r2SCAN+rVV10 gives monoclinic C3H8N2S2 (space group P2_1/c, No. 14) a mean Bader charge (C) of 0.27 e, a mean Bader charge (H) of 0.26 e, a mean Bader charge (N) of -1.21 e and a mean Bader charge (S) of -0.26 e.